First-principles data

r²SCAN run on CuMg2AlSe4 [I-42m], at 600 K finished: frequency at 50% cumulative lattice thermal conductivity for 100 nm grains = 43 cm⁻¹, frequency at 90% cumulative lattice thermal conductivity for 100 nm grains = 114 cm⁻¹
the study of adsorption in HSE06 (starting from r²SCAN's structures) run on La3BeInS7 [P63], (21-30) surface finished: CO adsorption energy (HSE06) = -0.33 eV
HSE06+D3 run on SrSiAs₂ [#122] finished: V/N = 23.9 Å³/atom
r²SCAN run on MgTiNiPt [F-43m] finished: real part of the dielectric constant at a wavelength of 633 nm = -1.1, ε2 at 633 nm = 20
r²SCAN run on CuMg₁₄AlO₁₆ [#47] finished: electron mass parallel to the a-axis = 0.37 m₀, me*[010] = 0.38 m₀, electron effective mass along c = 0.41 m₀
HSE06 run on BeCd₃Te₄ [#215] finished: calculated electronic band gap = 2.03 eV
r²SCAN+rVV10 with HSE06 band edges run on Tl₂SiS₃ [#2], H interstitial defect finished: (1+/1-) level relative to the valence band maximum = 1.36 eV, (1+/1-) level's depth below the conduction band minimum = 1.28 eV
r²SCAN run on KPtSn₃ [#107] finished: interband ε2 at 3 eV = 13, interband ε2 at 5 eV = 4.9
r²SCAN run on Zn₂InGaO₅ [#194], evaluated at temperature T = 300 K finished: Λ_median of heat-carrying phonons = 120 nm, thermal-conductivity-weighted median phonon group velocity = 2.8 km/s, median τph (heat carriers) = 39 ps
r²SCAN+rVV10 run on Ca₆P₃N [#148], evaluated at temperature T = 600 K finished: 50% thermal conductivity accumulation frequency = 48 cm⁻¹, 90% thermal conductivity accumulation frequency = 138 cm⁻¹
revPBE0 run on BaSb₃ [#14] finished: E_onset (α = 10 μm⁻¹) = 1.870 eV, R(589 nm) = 45.06 %, index of refraction at 589 nm = 4.747, extinction coefficient κ (λ = 589 nm) = 1.240, index of refraction at 193 nm = 1.085, extinction coefficient κ (λ = 193 nm) = 2.410
BLYP run on C15 NbCr₂ finished: single-crystal elastic constant C33 = 256 GPa, single-crystal elastic constant C44 = 48.8 GPa, single-crystal elastic constant C66 = 48.8 GPa
r²SCAN run on NaLiGe₂ [#122], non-spin-polarized finished: enthalpy of formation = -0.17 eV per atom
r²SCAN run on LaAu₄Zn₆ [#187] finished: 5d-projected local density of states at the Fermi level per eV per lanthanum atom = 1.09, 4f-projected local density of states at the Fermi level per eV per lanthanum atom = 0.11, 5d-projected local density of states at the Fermi level per eV per gold atom = 0.080, 3d-projected local density of states at the Fermi level per eV per zinc atom = 0.007
r²SCAN+rVV10 run on Rb₃P₂Br₉ [#164] finished: effective mass of electrons = 0.35 m₀
r²SCAN+D3(BJ)-ATM run on (010)-oriented SrCa₅O₆ surface [#12], d_slab = 10.3 Å (remark: doubtful: it includes the strain energy of another functional's geometry) finished: surface energy σ = 1.89 J/m2
WC run on WPt₅ [#189] finished: density of electronic states g(E) within roughly 0.2 eV on either side of the Fermi level = 1.065 states/eV per atom
r²SCAN run on TaV₂Ir [#131] finished: interband ε2 at 3 eV = 17, interband ε2 at 5 eV = 11
r²SCAN run on amorphous AlNO (atomic ratio Al:N:O = 42.9:14.3:42.9), Eu at the Al position, avg. over sites (remark: the same calculation in HSE06 failed its lab check in oxides; a learned potential made the glass) finished: (1+/0) level relative to the valence band maximum = 0.30 eV, acceptor ionization energy (0/1-) = 2.25 eV
HSE06 run on (112̄0)-oriented Ba₂AuP surface [#160], d_slab = 4.6 Å finished: CBM depth below vacuum = 1.64 eV
r²SCAN+rVV10 with HSE06 band edges run on MoSe₂ (0001) deposited on AlP (110) finished: valence band offset ΔEv (positive if lower in AlP) = 1.03 eV, conduction band offset ΔEc (positive if lower in AlP) = 0.167 eV
r²SCAN+rVV10 run on Rb3PaPu3S8 [R-3m] finished: energy above the convex hull = 9 meV/atom, cohesive energy per atom = 4.95 eV per atom, ρ = 5.43 g/cm3, formation energy per atom including spin-orbit coupling = -1.933 eV per atom
Meep, on r²SCAN+rVV10 run on SnWS₂ [#194] finished: contrast for dense lines and spaces on the mask = 94.4 %, reticle-induced offset in best focus between two pitches = 6.8 nm
r²SCAN run on Hf₃Mo₃As₂P [#189] finished: minimum Mo–P interatomic distance = 2.45 angstrom, minimum Mo–As interatomic distance = 2.69 angstrom, minimum Hf–As interatomic distance = 2.76 angstrom